HSE06+BSE gives SrPtTeO6 (P312) ((0001) plane strained biaxially by -3%) a first bright exciton energy E_X of 3.918 eV.